DFT results

1. InGa6N7 (R3): HSE cell volume (hexagonal axes, Z = 3) 499.3 Å³
2. Ga2GeSb2Se7 (P3m1): rVV10 unit cell volume 302.2 Å³, number of atoms in the cell 12
3. AlInN2 (P3m1): revPBE volume of the conventional unit cell 54.18 Å³, number of formula units Z 1
4. Ru2Ge (Pnma): MACE-MPA-0 (machine-learned potential) unit cell volume 168.6 Å³, number of atoms in the cell 12
5. Y2Ni3Si5 (Ibam): r²SCAN volume of the conventional unit cell (Z = 4) 595.2 Å³
6. Al3GeIn3Sc3Sn2 (P-1): HISS unit cell volume 246.3 Å³, number of atoms in the cell 12
7. Bi5SbSeTe8 (Cm): PBE+D3(BJ) unit cell volume (30 atoms) 981.7 Å³
8. anatase O2Ti (I41/amd): GGA-PBE volume of the unit cell (12 atoms) 140.7 Å³